DFT results

formula; symmetry; functional; remark; ω_p (basal plane) [eV]
Sr2AuSb; P4/mmm; PBEsol; doubtful; 2.219